DFT results

According to TPSS, CrInCs$_{2}$I$_{3}$Cl$_{3}$ [#42] (remark: doubtful: it includes the strain energy of another functional's geometry) has an enthalpy of mixing ΔH$_{mix}$ from the Fm$\bar{3}$m end members Cs$_{2}$InCrCl$_{6}$ and Cs$_{2}$InCrI$_{6}$ of 17.11 meV per atom.